{"compound": "SnAsGe2", "space_group": "Pmm2", "method": "DFT-PBEsol", "unit-cell volume [Å³]": 83.56, "number of formula units Z": 1}
{"compound": "CaMgB2O5", "space_group": "P21/c", "method": "DFT-r2SCAN", "volume of the conventional unit cell [Å³]": 731.5, "number of formula units Z": 8}
{"compound": "N2WZr", "space_group": "No. 187", "method": "DFT-PBE", "cell volume V (4 atoms) [Å³]": 45.06, "volume per atom [Å³]": 11.26}
{"compound": "stannite-type CoCu2GeS4", "method": "PET-OMat-S (machine-learned potential)", "remark": "not the ground state", "volume of the conventional unit cell (16 atoms) [Å³]": 296.2}
{"compound": "Cl6Hf2PRb", "space_group": "No. 123", "method": "PET-OMat-S (machine-learned potential)", "cell volume V (10 atoms) [Å³]": 257.5, "volume per atom [Å³]": 25.75}
{"compound": "AsPtSb", "space_group": "No. 198", "method": "r²SCANh", "unit cell volume (12 atoms) [Å³]": 242.5}
{"compound": "AgAuRb2Se2", "space_group": "No. 12", "method": "PET-OMAD-S (machine-learned potential)", "unit cell volume (Z = 2) [Å³]": 423.5}
{"compound": "Nb5Te", "space_group": "Cmmm", "method": "r²SCAN+rVV10", "unit cell volume (Z = 2) [Å³]": 220.0, "volume per atom [Å³]": 18.33}